First-principles data

At the the study of doping limits (r²SCAN, against HSE06's band edges) level, chalcopyrite silver indium diselenide shows a p-type doping limit above the VBM of -0.06 eV, an n-type doping limit below the conduction band minimum of -0.29 eV and a larger of the n-type and p-type doping limits of -0.06 eV.